Calculations on Ca3 Cd2 Tl1 (P-3m1, trigonal) with PBEsol yield a density ρ of 5.627 g/cc, a ⟨dNN⟩ of 3.269 Å, a unit cell dimension a of 5.342 Å, a c of 6.561 Å, an average distance from Tl to its 8 nearest neighbors of 3.274 Å and an average distance from Cd to its 8 nearest neighbors of 3.275 Å.